Simulation summary

Within r2SCAN meta-GGA, orthorhombic Ca₂NiRhN₂ in Pmmm, no. 47 is found to have a CIELAB lightness L* of 71, an a* coordinate in CIELAB color space of 5, a CIELAB yellow-blue coordinate b* of 5 and a CIELAB chroma C* of 7.